Calculated properties

orthorhombic Zn2Ge5N8 (Pmn2_1, No. 31), temperature: 300, mass of: Zn, mass: 9.0 by Boltzmann equation in the hybrid HSE06, with Zn's mass set to 9 → proportion of lattice thermal conductivity due to interband phonon tunnelling at 300 K (Boltzmann transport, HSE06, modified mass for one element) 0.27 %, four-phonon scattering fraction for heat-carrying phonons at 300 K (BTE, HSE06, one element's mass changed) 1.7 %, κL-weighted median phonon MFP at 300 K (HSE06 BTE, one element's atomic mass modified) 447.0 nm, κ_lat(300 K) along the a axis from the BTE with HSE06 force constants and mass substitution on one element 79.34 W/m·K, lattice thermal conductivity along the b axis at 300 K from the Boltzmann transport equation in HSE06 with the atomic mass of one element changed 49.47 W/m·K, c-axis lattice thermal conductivity κl at T = 300 K from Boltzmann transport with the HSE06 hybrid functional and a modified mass for one element 91.80 W/m·K